{"formula": "trigonal Pd2Ni", "sg": "P-3m1", "case": "double counting: fixed, bands: pbesol, kelvin: 600", "xc": "PBEsol+DMFT at 600 K with a fixed double counting", "magnetic ions' share of the states at the poorer edge of the gap by DMFT, taken as 0 if there is no gap or a wide band sets it [%]": 0.00}
{"formula": "BaCu2O3", "sg": "Cmmm", "case": "(111) surface, ending in O over Cu, from the bulk band edges", "xc": "r²SCAN", "surface electron affinity [eV]": 3.3}
{"formula": "K2MgPa2Se6", "sg": "C2/m", "xc": "r2SCAN+rVV10", "energy above hull [meV/atom]": 30, "cohesive energy [eV/atom]": 4.64, "density [g/cm³]": 5.05, "formation energy with spin-orbit coupling [eV/atom]": -1.589}
{"formula": "tetragonal Cr2Nb2C3", "sg": "P4/mmm", "xc": "r²SCAN", "largest atomic moment [μB]": 2.39, "magnetisation [T]": 0.00, "size of the spin polarisation at Fermi level [%]": 0.00, "lead of parallel spins over the best other order [meV per magnetic atom]": -215}
{"formula": "monoclinic CdHgK2F6", "sg": "P2_1/c", "xc": "r²SCAN", "energy above hull [meV/atom]": 4, "cohesive energy [eV/atom]": 3.29, "density [g/cm³]": 5.03, "formation energy with spin-orbit coupling [eV/atom]": -2.431}
{"formula": "triclinic BaCo2P4O14", "sg": "P-1", "xc": "r2SCAN+U", "electrons per atom (filled shells, Ba 5p)": 6.0, "band centre from the valence band top (filled shells, Ba 5p) [eV]": -10.30, "electrons per atom (filled shells, Co 3d)": 6.7, "band centre from the valence band top (filled shells, Co 3d) [eV]": -4.70, "electrons per atom (filled shells, P 3p)": 1.1, "band centre from the valence band top (filled shells, P 3p) [eV]": -5.26}
{"formula": "orthorhombic PdYGeSi", "sg": "Cmcm", "xc": "PET-OMat-S (machine-learned potential)", "lowest optical phonon at the zone centre (negative if imaginary) [cm⁻¹]": 47.43}
{"formula": "Li2BrCl", "sg": "P-4m2", "xc": "r2SCAN shifted to the HSE06 gap", "onset of direct absorption at 1 per μm [eV]": 6.49, "calculated onset above band gap [eV]": 0.04, "onset of direct absorption at 10 per μm [eV]": 7.24, "direct absorption at 589 nm [per μm]": 0.00, "efficiency of an ideal solar cell 0.5 μm thick by direct absorption [%]": 0.0}
{"formula": "MgZr3", "sg": "P63/mmc", "xc": "GGA-PBEsol", "volume [Å³ per atom]": 22}
{"formula": "tetragonal LaSbTe", "sg": "I4/mmm", "xc": "r2SCAN+rVV10", "field gradient Vzz (La) [×10²¹ V/m²]": 3.48, "field gradient's asymmetry (La)": 0.00, "quadrupole coupling size (La) [MHz]": 17.3, "highest NQR line (La) [MHz]": 3.71, "field gradient Vzz (Sb) [×10²¹ V/m²]": -47.4, "field gradient's asymmetry (Sb)": 0.20}
{"formula": "tetragonal ZnLiRbS2", "sg": "I-4m2", "xc": "AM05", "shear modulus (Hill average) [GPa]": 21.75, "Young's modulus (Hill average) [GPa]": 53.60, "elastic constant C11 [GPa]": 80.24, "elastic constant C12 [GPa]": 7.14, "elastic constant C13 [GPa]": 17.99}
{"formula": "Rb4Ag2SbAs", "sg": "Amm2", "xc": "r2SCAN+rVV10", "electron mass (along a) [m_e]": 0.24, "electron mass (along b) [m_e]": 0.60, "electron mass (along c) [m_e]": 0.90}
{"formula": "rhombohedral Ti2SbP", "sg": "R3m", "xc": "r²SCAN", "states at Fermi level with spin-orbit coupling [per eV per atom]": 0.18}
{"formula": "monoclinic Sc2Sr2O5", "sg": "C2/m", "xc": "GGA-PBEsol", "lowest optical phonon at the zone centre (negative if imaginary) [cm⁻¹]": 100.6, "mean electronic relative permittivity": 4.075, "long-wavelength refractive index (mean over directions)": 2.019}
{"formula": "tetragonal HfZnN2", "sg": "I-42d", "xc": "BEEF-vdW", "calculated widest gap near the Fermi level [eV]": 2.327, "calculated gap between filled and empty levels [eV]": 2.327}
{"formula": "hexagonal Ni6NbHf", "sg": "P-6m2", "xc": "r²SCAN", "volume [Å³ per atom]": 12}
{"formula": "orthorhombic CoThC2", "sg": "Amm2", "xc": "r²SCAN", "bulk modulus [GPa]": 196}
{"formula": "tetragonal CuLaAs2", "sg": "I4/mmm", "xc": "r²SCAN", "calculated band gap [eV]": 0.0}
{"formula": "orthorhombic lithium perchlorate", "sg": "Pnma", "xc": "r²SCAN", "distance to the next valence band [eV]": 0.00}
{"formula": "orthorhombic Mo14VZr", "sg": "Cmmm", "xc": "r²SCAN", "field gradient Vzz (Zr) [×10²¹ V/m²]": -0.66, "field gradient's asymmetry (Zr)": 0.25, "quadrupole coupling size (Zr) [MHz]": 2.82, "highest NQR line (Zr) [MHz]": 0.837, "field gradient Vzz (V) [×10²¹ V/m²]": -0.71, "field gradient's asymmetry (V)": 0.97}
{"formula": "tetragonal NpOI", "sg": "P4/nmm", "case": "free-standing 2D crystal, 1 layer", "xc": "r2SCAN+D3(BJ)", "cleavage energy [J/m²]": 0.3}
{"formula": "trigonal Ga2Rh2Ge", "sg": "P-3m1", "case": "Si_Ga, 1 in 12", "xc": "HSE", "density of states within about 0.4 eV of the Fermi level [states/eV per atom]": 0.327}
{"formula": "orthorhombic Al3CuScY2Ge2", "sg": "Amm2", "xc": "r²SCAN", "unscreened plasma energy of free electrons [eV]": 3.46, "least unscreened plasma energy over polarisations [eV]": 2.94, "lowest plasmon [eV]": 15.43, "sunlight absorbed by an opaque piece [%]": 45, "daylight through a 10 nm film [%]": 20, "width of hyperbolic range [eV]": 0.00}
{"formula": "Ti2PtCu", "sg": "P21/m", "xc": "r²SCAN", "electrons per atom (filled shells, Ti 3d)": 2.9, "band centre from the Fermi level (filled shells, Ti 3d) [eV]": -1.93, "electrons per atom (filled shells, Pt 5d)": 8.9, "band centre from the Fermi level (filled shells, Pt 5d) [eV]": -4.28, "electrons per atom (filled shells, Cu 3d)": 9.6, "band centre from the Fermi level (filled shells, Cu 3d) [eV]": -3.45}